magnesium chromium oxide (MgCr₂O₄) (space group Fd-3m, cubic), (110) surface plane, terminated by a half-occupied layer of O, with a half-occupied layer of Cr, a half-occupied layer of O and MgCrO₂ beneath / r2SCAN+U / ESS − EV (filled surface states): 0.51 eV / depth of empty surface states below the conduction band minimum: 1.05 eV / half the trace of the surface stress tensor (tensile positive): -0.6 N/m
Sr3In2O6 (space group I4/mmm), (103) surface, ending in Sr over 2 O / r²SCAN / ESS − EV (filled surface states): 0.13 eV / depth of empty surface states below the conduction band minimum: 0.66 eV / half the trace of the surface stress tensor (tensile positive): 0.2 N/m
Sr2BiV3O11 (space group P-1), (100) surface, ending in half a plane of O over O, half a plane of O and V / r²SCAN / ESS − EV (filled surface states): 0.19 eV / half the trace of the surface stress tensor (tensile positive): 1.0 N/m
bismuth oxide (BiO₂) (space group C2/c, monoclinic), (20-1) surface plane, terminated by a half-occupied layer of Bi, with 2 O beneath / r²SCAN / ESS − EV (filled surface states): 0.76 eV / half the trace of the surface stress tensor (tensile positive): 0.2 N/m